First-principles data

Task: estimate the r²SCAN result for Au3Zn4Ga [P4/mmm].
Answer: bare Drude plasma energy 7.62 eV, minimum Drude plasma frequency over polarization directions 6.41 eV, lowest plasmon frequency 11.47 eV, LSPR quality factor −ε′/ε″ (λ = 633 nm) 0.86, solar energy absorption of an opaque layer 20 % and visible light transmittance of a 10 nm film 17 %

Q: What does r²SCAN give for Nb10Sn3Ge3 [Fmm2]?
A: The bare Drude plasma energy is 2.71 eV, the minimum Drude plasma frequency over polarization directions is 2.44 eV, the lowest plasmon frequency is 19.40 eV, the solar energy absorption of an opaque layer is 43 %, the visible light transmittance of a 10 nm film is 21 % and the hyperbolic bandwidth is 0.00 eV.

Q: What does r²SCAN give for Ca₂Pt₃Al [R-3m, #166]?
A: The bare Drude plasma energy is 4.01 eV, the minimum Drude plasma frequency over polarization directions is 3.95 eV, the lowest plasmon frequency is 11.76 eV, the LSPR quality factor −ε′/ε″ (λ = 633 nm) is 0.48, the solar energy absorption of an opaque layer is 37 % and the visible light transmittance of a 10 nm film is 28 %.

Q: What does r²SCAN give for InHf₄N₃ [P6₃/mmc, #194]?
A: The bare Drude plasma energy is 2.85 eV, the minimum Drude plasma frequency over polarization directions is 2.78 eV, the lowest plasmon frequency is 14.95 eV, the LSPR quality factor −ε′/ε″ (λ = 633 nm) is 0.18, the solar energy absorption of an opaque layer is 37 % and the visible light transmittance of a 10 nm film is 18 %.